Formula & Space group & System & Functional & Result \\
\hline
monoclinic LiPaVO₅ & C2/c, monoclinic & - & r²SCAN & magnitude of C_Q(V) 9.83 MHz; highest-frequency V NQR line 2.10 MHz \\
Cs2HgCoCl6 & Fm-3m & - & r²SCAN+U+rVV10 & unsigned on-site spin magnetic moment (Co, w/ SOC) 2.65 μB \\
monoclinic manganous phosphate(10-2) & P2₁/c, monoclinic & top layer O, then MnO & r²SCAN+U & atom-projected moment m of the Mn atoms closest to the surface 4.15 μB \\
Ti3Ta2C4 & C2/m & - & r²SCAN & principal component of the electric field gradient at the tantalum site -23.4 ×10²¹ V/m²; electric field gradient asymmetry η at the tantalum nucleus 0.24; magnitude of C_Q(Ta) 1791 MHz; highest-frequency Ta NQR line 382 MHz \\
rhombohedral MgW₂MoN₆ & R3m, rhombohedral & - & GGA-PBEsol & volumetric mass density 10.04 g/cc; decomposition energy (negative if stable) 2 meV/atom \\
SrHgAs & P-6m2 & on the lattice of SrAuAs & HSE & elastic stiffness c44 33.41 GPa \\
tetragonal InSn₂Sb & I-42d, tetragonal & - & r²SCAN+rVV10 & In–Sn nearest-neighbor distance 2.81 Å; Sn–Sb nearest-neighbor distance 2.87 Å \\
red lead (Pb₃O₄) & - & +2% biaxial strain in the (100) plane & WC & computed direct band gap 1.114 eV \\
tetragonal YTiNbIr₂ & I-4m2, tetragonal & - & PET-OMAD-S (machine-learned potential) & atomic volume 19.4 Å3/atom \\
tetragonal CsMnF₄ & P4/n, tetragonal & - & r²SCAN+U & root-mean-square displacement of cesium along the c axis at 298 K 0.167 Å; rms displacement of Cs perpendicular to c at 298 K 0.131 Å; root-mean-square displacement of manganese along the c axis at 298 K 0.096 Å; rms displacement of Mn perpendicular to c at 298 K 0.088 Å; root-mean-square displacement of fluorine along the c axis at 298 K 0.145 Å; rms displacement of F perpendicular to c at 298 K 0.147 Å \\
rhombohedral K₃Cu₃P₂ & R-3m, rhombohedral & - & r²SCAN & electron Fröhlich parameter α_e 1.19; e⁻ polaron binding energy 22 meV; electron effective mass including polaronic renormalisation 0.56 m0; dimensionless Fröhlich hole–phonon coupling constant 1.91; polaron binding energy for holes 36 meV; m_pol (holes) 1.6 m0 \\
Zr2N2Po & P63/mmc & (0001) surface & r²SCAN & E_surf 0.49 J/m² \\
rhombohedral CdAl₄Sb₄S & R3m, rhombohedral & lithium at the cadmium position & r²SCAN+rVV10 with HSE06 band edges & ε(0/−1) − E_v 0.05 eV; E_c − ε(0/−1) 1.29 eV \\
orthorhombic LaMg₅Ni & Cmcm, orthorhombic & - & r²SCAN & computed bandgap energy 0.00 eV \\
tetragonal Y₂Ir₅SnSi₂ & P4/mbm, tetragonal & - & r²SCAN & ε_2^inter(3 eV) 12; ε_2^inter(5 eV) 10 \\
tetragonal Bi₂PdO₄ & P4/ncc, tetragonal & - & r²SCAN shifted to the HSE06 gap & computed E_onset − E_g 1.07 eV; photon energy at which the direct absorption coefficient reaches 10 μm⁻¹ 3.59 eV; direct absorption coefficient at 589 nm 0.00 per μm; ideal solar conversion efficiency of a 0.5 micron thick PV cell without phonon-assisted absorption 6.1 % \\